First-principles data

r²SCAN predicts that ThNi3Si2 (C2/m) has a unit-cell volume of 532.1 Å³ and a number of atoms in the cell of 36. GGA-PBEsol gives NbPtGe (Pnma, orthorhombic) a unit-cell volume of 188.8 Å³, a number of formula units Z of 4 and a volume per atom of 15.74 Å³. r²SCAN gives Zr<sub>5</sub>PbBi<sub>2</sub> (Ama2, orthorhombic) a unit-cell volume of 759.7 Å³ and a number of formula units Z of 4. GFN1-xTB (tight binding) predicts that TaSi<sub>3</sub>C<sub>4</sub> (P3m1, trigonal) has a unit-cell volume of 95.42 Å³ and a number of atoms in the cell of 8.